We ran r2SCAN on Ca2ScAlS5 (Cmc21) and found that its mean Bader charge (Ca) is 1.55 e, its mean Bader charge (Sc) is 1.87 e, its mean Bader charge (Al) is 2.35 e and its mean Bader charge (S) is -1.47 e. When Mg6CuGa (I4/mmm) is calculated with r2SCAN, the quadrupole coupling size (Ga) is 1.74 MHz and the highest NQR line (Ga) is 0.870 MHz. When KNa2Hg4 (I4/mmm) is calculated with r2SCAN, the states at the Fermi level per eV per atom of its element (Hg 5d) is 0.005. When MgY2CoO6 (R-3) is calculated with PBEsol, the transverse speed of sound in a polycrystal is 3.287 km/s and the elastic Debye temperature is 500.8 K. When KMnThS3 (Cmcm) is calculated with r2SCAN+rVV10, the energy of formation is -1.68 eV/atom. When NaAg6Al6 (Immm) is calculated with r2SCAN, the bulk modulus is 84 GPa. When the (010) surface of AcCN2F (P21/m) (12.3 Å film) is calculated with HISS, the theoretical band gap is 4.70 eV. When Nb14WMn (P4/mmm) is calculated with r2SCAN, the states at Fermi level with spin-orbit coupling is 1.05 per eV per atom and the cohesive energy with spin-orbit coupling is 6.23 eV/atom. We ran PET-OMat-S (machine-learned potential) on Ta3PdZn2 (P4/mmm) and found that its lowest optical phonon at the zone centre (negative if imaginary) is 75.81 cm⁻¹. We ran HSE06 on C16H32N6NiO14 (P-1) and found that its theoretical band gap is 4.21 eV. When C23H15NO (P-1) is calculated with r2SCAN+rVV10, the field gradient Vzz (O) is -17.7 ×10²¹ V/m², the field gradient's asymmetry (O) is 0.15, the quadrupole coupling size (O) is 10.9 MHz, the highest NQR line (O) is 3.26 MHz, the field gradient Vzz (N) is -10.4 ×10²¹ V/m² and the field gradient's asymmetry (N) is 0.45. We ran r2SCAN on LiBa2Cu3Sb4 (P-4m2) and found that its mean interband ε2 from 800 to 2500 nm is 11. When the N–Mg complex (NO–MgCu) in cuprite (red copper oxide) is calculated with HSE06 (remark: Mg_Cu–N_O(0) has rearranged away from the named sites; the host may rearrange around Mg_Cu(-1)), the binding energy (positive if they attract) (Fermi level at the conduction band's bottom) is 0.43 eV. We ran r2SCAN on Sc2VRh5B2 (P4/mbm) (remark: metallic, and in good metals electrons carry most of the heat) and found that its bulk over shear modulus is 2.21, its longitudinal sound speed is 6.33 km/s, its transverse sound speed is 3.36 km/s, its mean sound speed is 3.76 km/s, its Debye temperature is 473 K and its minimum lattice thermal conductivity is 1.3 W/(m K). When Ag2CdSiTe3Se (Cm) is calculated with r2SCAN and r2SCAN+rVV10, the electronic permittivity is 8.81, the ionic permittivity is 2.63, the refractive index is 2.97, the birefringence is 0.111, the reflectance below the gap is 0.246 and the electronic polarisability is 40.6 Å³ per formula unit. When Rb2CuBr2Cl2 (Cmce) is calculated with r2SCAN with spin–orbit coupling, the orbital moments (spins along a, Cu) is 0.029 μB, the orbital moments (spins along a, Br) is 0.001 μB, the orbital moments (spins along a, Cl) is 0.000 μB, the orbital moments (spins along c, Cu) is 0.037 μB, the orbital moments (spins along c, Br) is 0.012 μB and the orbital moments (spins along c, Cl) is -0.002 μB. When Ag14Mn2Te9 (P-1) is calculated with HSE06, the theoretical least direct gap is 0.67 eV. We ran r2SCAN with HSE06 band edges on C at the N position (CN) in lithium aluminum nitride (Ia-3) (24d site (0.22, 0, 0.25)) and found that its unpaired electrons (charge +3) is 0.00, its unpaired electrons (charge +1) is 2, its unpaired electrons (charge 0) is 1 and its unpaired electrons (charge -1) is 0.00. When Y2Co2Cu (Immm) (in the Y2Ir2Cu lattice) is calculated with HSEsol, the density of states within about 0.2 eV of the Fermi level is 0.504 states/eV per atom, the spin polarisation near the Fermi level is -31.71 % and the largest spin moment on one atom is 1.779 μB. We ran r2SCAN on a neutral Sc-site vacancy (VSc) (site 2 of 3) in YSc3Cu4 (P4/mmm) (32-atom supercell) and found that its mean outward shift of the defect site's first shell of neighbours is 0.028 Å and its largest shift of a host atom is 0.232 Å. We ran r2SCAN+rVV10 on ordered Ga0.5Al0.5Sb(112) (P-4m2) (outermost layer GaAlSb2, subsurface GaAlSb2, from the bulk band edges) and found that its surface ionization energy is 4.86 eV. We ran r2SCAN on Sr2CaSiO (P4/mmm) and found that its electrons per atom (filled shells, Si 3p) is 4.4, its band centre from the Fermi level (filled shells, Si 3p) is -1.54 eV, its electrons per atom (filled shells, O 2p) is 5.4 and its band centre from the Fermi level (filled shells, O 2p) is -4.94 eV. When palladium ditelluride (0001) on a molybdenum trioxide (100) substrate is calculated with r2SCAN+rVV10 with HSE06 band edges (remark: this method failed a lab check: a barrier's change between two metals on one substrate), the electron barrier is 0.271 eV and the hole barrier is 2.93 eV. We ran r2SCAN on YCu9Si2 (I41/amd) and found that its absorption of a small sphere in water (400 to 700 nm) is 19 μm²/μm³ and its absorption of a small sphere in water (700 to 1350 nm) is 5.2 μm²/μm³.